Calculated properties

C4H6DyFO6 [C2/m], (110) face, top layer O, then DyHO | r²SCAN+rVV10 (remark: 4f levels left out) | computed E_gap at the surface: 5.27 eV